First-principles data

crystal, symmetry, case, functional, remark, result
YWB4 (211), Pbam, -, r2SCAN+rVV10, about 0.6 eV less on a face of like energy, surface semilocal electron affinity 4.07 eV
LaAcN2, Pna21, (010) surface, r2SCAN+rVV10, -, surface semilocal electron affinity 1.10 eV; surface semilocal ionisation energy 1.88 eV
Te2SO7 (010), Pmn2_1, -, r2SCAN+rVV10, -, surface semilocal electron affinity 4.43 eV; surface semilocal ionisation energy 8.53 eV
BiGaO3 (010), Pnma, -, r2SCAN+U+rVV10, about 1.0 eV more on a face of like energy, surface semilocal electron affinity 2.03 eV; surface semilocal ionisation energy 5.40 eV